{"compound": "PdBi3", "space_group": "Pnma", "method": "r²SCAN+rVV10", "unit cell volume [Å³]": 438.9, "number of atoms in the cell": 16, "volume per atom [Å³]": 27.43}
{"compound": "Pb₂ScKO₆", "space_group": "Amm2, no. 38", "method": "DFT-PBE", "cell volume [Å³]": 320.6, "number of atoms in the cell": 20}